First-principles data

1. CuFeAlO4 (P4122, tetragonal): r2SCAN+U computed band gap 0.00 eV